Calculated properties

| Formula | Symmetry | Case | Method | H⁺ formation energy at the hydrogen donor level [eV] |
|---|---|---|---|---|
| ZnSc2O4 | Fd-3m | interstitial H | derived from HSE06, and from the study of a defect (r2SCAN, against HSE06's band edges) | 2.40 |